DFT results

rev-vdW-DF2 gives zinc germanium dinitride (ZnGeN2) (space group R3m) a lowest optical-branch frequency at the BZ center (negative for an imaginary mode) of 121.0 cm-1.
r2SCAN+rVV10 with HSE06 band edges predicts that Cd on S's site in CdS (space group P63mc) (site 2b at 1/3 2/3 0.29, in the growth that favours it most) (remark: further charges may be stable) has a charge-state +2 formation energy (EF at the VB maximum) of -0.84 eV, a charge-state 0 formation energy (EF at the VB maximum) of 2.49 eV and a charge-state -1 formation energy (EF at the VB maximum) of 5.04 eV.
r2SCAN gives the Ga2AuTi(001) surface (space group P4/mmm) (outermost layer half a plane of Ga, subsurface TiAu) a direction-averaged surface stress (tensile positive) of 1.0 N/m.
r2SCAN with spin–orbit coupling predicts that Hf2Ba3Se7 (space group I4/mmm) (remark: The undoped crystal's own electrons and holes change the coefficient by 10 μV/K or more up to 10¹⁸ per cm³ at 600 K and up to 10¹⁹ at 900 K, and the second set's often at heavier doping and lower temperature too. Those values, of which some even have their sign reversed, hang on the gap, and on giving electrons and holes the same relaxation time. r2SCAN usually makes a gap too narrow. HSE06 gives these bands a gap of 0.94 eV) has a Seebeck tensor component Saa at 300 K without doping of -847 μV/K, a Seebeck tensor component Saa at 600 K without doping of -485 μV/K, a Seebeck tensor component Saa at 900 K without doping of -337 μV/K, an undoped c-axis Seebeck coefficient at 300 K of 1224 μV/K, an undoped c-axis Seebeck coefficient at 600 K of 723 μV/K and an undoped c-axis Seebeck coefficient at 900 K of 561 μV/K.
r2SCAN+rVV10 predicts that CeLaH2Br4 (space group P-6m2) has a calculated smallest direct gap of 0.96 eV.
PBEsol+DMFT predicts that CrMo2N (space group P63/mmc) has a largest persistent d-electron local moment in the paramagnet of 3.285 Bohr magnetons and a maximum instantaneous local moment of a d shell of 3.645 Bohr magnetons.
r2SCAN+U gives NbTiSr2O6 (space group P4/mmm) a 3d-projected electron count per Ti site in the occupied bands of 2.1, a DOS-weighted average of E − EF over occupied Ti 3d states of -5.50 eV, a 4d-projected electron count per Nb site in the occupied bands of 2.8, a DOS-weighted average of E − EF over occupied Nb 4d states of -6.17 eV, a 2p-projected electron count per O site in the occupied bands of 5.1 and a DOS-weighted average of E − EF over occupied O 2p states of -5.58 eV.
r2SCAN+U gives the VSiF6(10-14) surface (space group R-3) (outermost layer F, subsurface F and VSiF2, from the bulk band edges) an E_vac − E_VBM of 5.95 eV.
r2SCAN+U predicts that Mn2SiP4O14 (space group C2/c) has a bulk modulus K of 60 GPa.
r2SCAN predicts that a disordered solid solution of (Mg0.881Mn0.119)2Si (space group Fm-3m) has a formation energy from the elements of -0.17 eV atom⁻¹.
r2SCAN shifted to the HSE06 gap predicts that RaZnOS (space group Cmcm) has an E_onset (direct absorption, α = 1/μm) of 3.63 eV, a calculated offset of the absorption onset above the band gap of 0.33 eV, an E_onset (direct absorption, α = 10/μm) of 4.34 eV, a linear absorption coefficient (direct transitions, 589 nm) of 0.00 per μm and a limiting efficiency of a 0.5-micrometre-thick solar cell based on the direct absorption spectrum of 1.3 %.
r2SCAN predicts that NiSiSb (space group P21/c) has a 5p-projected electron count per Sb site in the occupied bands of 3.3 and a DOS-weighted average of E − EF over occupied Sb 5p states of -3.70 eV.
r2SCAN gives Y3GaO6 (space group Cmc21) an average static dielectric constant of 13.2, a mean polar phonon frequency of 69 meV and a mean energy of the phonon modes ⟨Eph⟩ of 42 meV.
LAK predicts that niobium triselenide (NbSe3) (space group P21/m) has a bulk modulus K of 33 GPa.
r2SCAN predicts that InB3O6 (space group Ibam) has a principal EFG component Vzz at the In site of 6.53 ×10²¹ V/m², a (Vxx − Vyy)/Vzz at the In site of 0.67, a size of the In NMR quadrupolar coupling CQ of 122 MHz and a highest nuclear quadrupole resonance frequency of indium of 19.6 MHz.
r2SCAN+rVV10 gives CeBa3Se7 (space group Imm2) a formation energy from the elements of -1.86 eV atom⁻¹.
r2SCAN predicts that IrTi3 (space group Immm) has a Fermi-level DOS projected onto Ti 3d orbitals (per eV per Ti atom) of 0.86 and a Fermi-level DOS projected onto Ir 5d orbitals (per eV per Ir atom) of 0.18.
r2SCAN predicts that the Bi2Ti(001) surface (space group Fddd) (outermost layer half a plane of Bi, subsurface Bi) has a direction-averaged surface stress (tensile positive) of 2.3 N/m.
r2SCAN predicts that ordered AuAlSTe0.5Se0.5 (space group P1) has a V/N of 24.7 Å^3/atom.
r2SCAN+rVV10 predicts that As0.5Se0.3Ge0.2 glass (remark: a learned potential made the glass) has a mean Born charge of As of 0.12 e, a mean Born charge of Ge of 2.01 e and a mean Born charge of Se of -1.56 e.
HSE06 predicts that TiMn2Li3S6 (space group C2/m) has a calculated electronic band gap of 0.00 eV.
r2SCAN, harmonic gives Hf2SnC MAX phase (space group P63/mmc) a highest lattice vibrational frequency from the r2SCAN meta-GGA of 606 cm-1, a minimum r2SCAN phonon frequency at cell-doubling zone-boundary points (negative if imaginary) of 33 cm-1 and an ω_upper/ω_lower of the lowest phonon gap (r2SCAN, 1 for no gap) of 2.517.
r2SCAN+U predicts that PdCuTeO6 (space group C2/c) has a Néel temperature of 8.4 K, a molecular-field ordering temperature of 14 K, a TCW of -8.8 K, a spin-wave bandwidth of 9.1 meV, a max. magnon speed of 5.5 km/s and a velocity of the slowest spin waves of 1.1 km/s.
r2SCAN predicts that Ga2RuMg (space group Cmcm) has a Re εr at 633 nm wavelength of -3.3 and an Im(ε) at 633 nm of 18.